Computed values

compound & symmetry & functional & result \\
\hline
B2 CsBr & - & PET-MAD-S 1.6 (machine-learned potential) & volume of the conventional unit cell (2 atoms) 80.87 Å³; volume per atom 40.43 Å³ \\
trigonal CeRhPt$_2$ & P$\bar{3}$m1 & r2SCAN meta-GGA & cell volume V 207.7 Å³; number of atoms in the cell 12 \\